Within r2SCAN meta-GGA, IrCa3O6 in No. 148 is found to have a cell volume (hexagonal axes) of 828.6 Å³ and a number of formula units Z of 6.
β-molybdenum diboride was studied in r2SCAN+rVV10, where its cell volume (hexagonal axes, Z = 6) equals 163.4 Å³.